Calculated properties

PBE run on half-Heusler YAuSn (F4̄3m, no. 216) finished: unit cell volume = 305.7 Å³, number of formula units Z = 4, volume per atom = 25.47 Å³
HSEsol run on Mg11Hg4SnTe16 (I-42m) finished: unit cell volume = 2172 Å³, number of formula units Z = 2, volume per atom = 33.93 Å³
r2SCAN run on KLiHg2F8 (P-1) finished: unit cell volume (12 atoms) = 179.8 Å³
PET-OMat-S (machine-learned potential) run on Ag₂CuIn₂ intermetallic (C2/m, no. 12) finished: unit cell volume = 191.6 Å³, number of formula units Z = 2
PET-OMat-S (machine-learned potential) run on silver titanium sulfide (Ag₂TiS₃) (Cc, no. 9) finished: unit cell volume = 552.4 Å³, number of formula units Z = 4
r2SCAN run on barium gallium niobium oxide (Ba₂GaNbO₆) (R3̄m, no. 166) finished: unit cell volume (hexagonal axes, 60 atoms) = 828.6 Å³
PBEsol run on CoCu₇ intermetallic (P6̄m2, no. 187) finished: unit cell volume (8 atoms) = 97.15 Å³
PBEsol run on hafnium titanium carbide (Hf₂TiC₃) (I4/mmm, no. 139) finished: unit cell volume = 138.6 Å³, number of formula units Z = 2
r2SCAN run on magnesium scandium oxide (MgSc₂O₄) (I4/mmm, no. 139) finished: unit cell volume = 151.0 Å³, number of atoms in the cell = 14
LAK run on BaB2SnO6 (R-3) finished: unit cell volume (hexagonal axes) = 392.3 Å³, number of formula units Z = 3
PBE run on SrFe₃Sn₆ intermetallic (Cmcm, no. 63) finished: unit cell volume = 885.6 Å³, number of atoms in the cell = 40, volume per atom = 22.14 Å³
r²SCAN+D4 run on LaOBr (P4/nmm, no. 129) finished: unit cell volume (Z = 2) = 128.6 Å³
vdW-DF-cx run on ZrAgPdAu intermetallic (Pmmm, no. 47) finished: unit cell volume = 70.22 Å³, number of atoms in the cell = 4, volume per atom = 17.56 Å³
rigid-ion Morse (force field) run on SnGeO4 (I-4m2) finished: unit cell volume = 140.3 Å³, number of formula units Z = 2
r2SCAN run on ordered BaSe₀.₅Te₀.₅ (P4/mmm, no. 123) finished: unit cell volume = 162.1 Å³, number of atoms in the cell = 4
LDA run on GeSb₂Se₄ (R3m, no. 160) finished: unit cell volume (hexagonal axes) = 525.0 Å³, number of atoms in the cell = 21, volume per atom = 25.00 Å³
r²SCAN+rVV10 run on Ag₂In₂Te₃Se (C2, no. 5) finished: unit cell volume (16 atoms) = 510.2 Å³, volume per atom = 31.89 Å³
AM05 run on TiNbCu intermetallic (P4/nmm, no. 129) finished: unit cell volume = 90.45 Å³, number of formula units Z = 2
SG4 run on NiSn2 (I4/mcm) finished: unit cell volume (Z = 4) = 220.7 Å³
r²SCAN+SOC run on yttrium titanium germanide (YTiGe) (P4/nmm, no. 129) finished: unit cell volume = 126.0 Å³, number of atoms in the cell = 6, volume per atom = 20.99 Å³
r²SCAN+rVV10 run on zircon-type ScVO₄ (I4₁/amd, no. 141) finished: unit cell volume = 279.1 Å³, number of formula units Z = 4
r2SCAN run on tin carbide (Sn₁₃C) (I4̄m2, no. 119) finished: unit cell volume = 901.6 Å³, number of atoms in the cell = 28
r²SCAN+rVV10 run on Bi4InTe7 (P-3m1) finished: unit cell volume (Z = 1) = 408.4 Å³
r²SCAN+U run on barium iron indium oxide (Ba₂FeInO₅) (Cmc2₁, no. 36) finished: unit cell volume (36 atoms) = 573.8 Å³
PBEsol run on Ag₄PdSn intermetallic (C2, no. 5) finished: unit cell volume (Z = 2) = 204.7 Å³
rev-vdW-DF2 run on niobium sulfide (Nb₃S₂) (I4/mmm, no. 139) finished: unit cell volume = 171.4 Å³, number of atoms in the cell = 10
PBEsol run on Cd₂AuAg intermetallic (Fm3̄m, no. 225) finished: unit cell volume = 291.5 Å³, number of formula units Z = 4
PBEsol run on ruthenium cobalt platinum silicide (RuCoPtSi₆) (P3m1, no. 156) finished: unit cell volume (9 atoms) = 129.2 Å³
r2SCAN run on MgZn2-type TmRu₂ finished: unit cell volume (Z = 4) = 205.4 Å³
r2SCAN run on PdP2 (C2/c) finished: unit cell volume = 202.0 Å³, number of formula units Z = 4, volume per atom = 16.83 Å³
PBEsol run on LaAlPAs (Cm, no. 8) finished: unit cell volume = 405.2 Å³, number of atoms in the cell = 16
MACE-MPA-0 (machine-learned potential) run on TiTaCo2Si2 (Amm2) (remark: doubtful: it relaxed to a cell whose proportions differ from the given one's by over 8%) finished: unit cell volume (12 atoms) = 156.0 Å³, volume per atom = 13.00 Å³